MnIn$_2$F$_8$ in C2/m by r²SCAN+U → electric field gradient V$_{zz}$ at Mn -5.61 ×10²¹ V/m², η of the EFG at Mn 0.95, magnitude of e²qQ/h at the Mn site 44.7 MHz, max. NQR freq. (Mn) 11.9 MHz, electric field gradient V$_{zz}$ at In -8.76 ×10²¹ V/m², η of the EFG at In 0.29